Within r²SCAN, GaHf4Ge [I422] is found to have a quadrupole coupling size (Ga) of 41.1 MHz, a highest NQR line (Ga) of 20.6 MHz, a field gradient Vzz (Ge) of 8.98 ×10²¹ V/m², a field gradient's asymmetry (Ge) of 0.00, a quadrupole coupling size (Ge) of 42.6 MHz and a highest NQR line (Ge) of 7.10 MHz.